- Zn<sub>2</sub>OS in P2<sub>1</sub>: r2SCAN+rVV10 volume per atom 15.4 Å³ per atom